Calculated properties

Formula	Space group	Case	Method	Remark	Result
BaTiO(BO₃)F	P6₃	-	r2SCAN meta-GGA	-	electronic permittivity 3.39; lowest optical vibration at Γ 75 cm⁻¹; highest vibration at Γ, with the longitudinal shift 1347 cm⁻¹; lowest polar vibration 107 cm⁻¹; static birefringence 0.52
Y2RhAl3	P63/mmc	-	r2SCAN meta-GGA	-	interband ε2 (0.5 eV) 57; interband ε2 (0.75 eV) 46; interband ε2 (1 eV) 37; interband ε2 (1.25 eV) 21; interband ε2 (1.5 eV) 19; interband ε2 (2 eV) 22
BeAl2SiN4	Pc	-	DD-r²SCANH	-	calculated band gap 7.48 eV
La₄SiAsSe₂	P2/m	-	r²SCAN+rVV10	-	wavelength (dip in reflectance) 600 nm; reflectance (dip in reflectance) 26 %
non-crystalline Se-Si-Ge (23 at.% Si and 14 at.% Ge, balance Se)	-	-	r2SCAN meta-GGA	a learned potential made the glass	static dielectric constant 8.036
CsInNpBr6	P312	-	r²SCAN+U	-	magnetic moment 0.33 μB per atom
barium strontium oxide BaSr₄O₅	C2/m	-	r2SCAN meta-GGA	-	formation energy -2.92 eV per atom
α-quartz GeO₂	-	migration of the N interstitial, q=-1	RPA+ on HSE06's orbitals	this method missed its lab check	migration barrier (in all three dimensions) 1.77 eV
intermetallic MnAu₂	Pnma	-	r2SCAN meta-GGA	-	nearest neighbours (Mn–Au) 2.78 Å
Cu3Au8Al2	Cmmm	-	r2SCAN meta-GGA	-	formation energy -0.12 eV per atom
FeRh6B3	Cm	-	r2SCAN meta-GGA	-	density 10.27 g/cm³; energy above competing phases 40 meV/atom; cohesive energy 5.88 eV/atom; states at Fermi level 0.68 per eV per atom
CsTa₃O₆(SeO₃)₂	P3̄m1	point defect Mo_Ta, 2d site at (1/3, 2/3, 0.3), at the chemical potential limit minimizing the defect formation energy	r²SCAN with HSE06 band edges	further charges may be stable	formation energy with Fermi level at valence band top (charge +1) -2.63 eV; formation energy with Fermi level at valence band top (charge -1) 3.68 eV; formation energy with Fermi level at valence band top (charge -2) 6.70 eV
intermetallic NbCoAl	Amm2	-	r2SCAN meta-GGA	-	calculated band gap 0.00 eV
Pt3Cd	Cmmm	-	r2SCAN meta-GGA	-	unscreened plasma energy of free electrons 6.70 eV; least unscreened plasma energy over polarisations 5.91 eV; lowest plasmon 22.24 eV; plasmonic quality −ε1/ε2 at 633 nm 0.60; sunlight absorbed by an opaque piece 28 %; daylight through a 10 nm film 25 %
NaDyS2	R-3m	(10-14) surface	r²SCAN+rVV10	-	surface energy 0.64 J/m²
intermetallic BaGa₃In	Fmm2	-	PET-OMat-S (machine-learned potential)	-	volume 25.5 Å³ per atom
magnesium bismuth antimonide Mg₃BiSb	P3m1	-	r²SCAN+rVV10 shifted to the HSE06 gap	-	refractive index at 589 nm (across c) 4.50; refractive index at 589 nm (along c) 4.90
epsilon-Cu3Sb	Pmmn	neutral Cu vacancy, site 2a at 0.25 0.25 0.22, Cu-rich	r2SCAN meta-GGA	-	unrelaxed formation energy -0.13 eV; change of net moment 0.0 μB
intermetallic HfTi₂Al₂	P4/mbm	-	r2SCAN meta-GGA	-	plasma frequency 1.48 eV; rms Fermi velocity 1.59 ×10⁵ m/s; resistivity times mean free path 39.1 ×10⁻¹⁶ Ω m²; lowest plasma frequency 1.21 eV; highest plasma frequency 1.92 eV; resistivity times mean free path along best axis 27.8 ×10⁻¹⁶ Ω m²
interface between LaIr₂ and Si(111)	-	-	r2SCAN meta-GGA	-	interface energy -0.46 J/m²
barium platinum oxide BaPt₄O₈	R3̄m	-	SevenNet-l3i5 (machine-learned potential)	-	volume 16.5 Å³ per atom
Ta₂Si(101)/BaCu₂O₂(112)	-	-	r²SCAN+rVV10 with HSE06 band edges	this method failed a lab check: a barrier's change between two metals on one substrate	electron barrier 0.43 eV; hole barrier 2.15 eV
polar orthorhombic hafnia-type HfO₂(110) with a V(110) overlayer	-	-	r²SCAN+rVV10	this method failed a lab check: a work of adhesion's change between two substrates	work of separation 2.50 J/m²; work of adhesion (at most twice the metal's surface energy) 2.50 J/m²; contact angle 98 degrees
Cu3S2F2	P21/c	-	r2SCAN meta-GGA	-	shear modulus 17.5 GPa; Young's modulus 47.5 GPa; Poisson ratio 0.36; density 4.48 g/cm³; hydrostatic bulk modulus 41.1 GPa; universal anisotropy index 5.8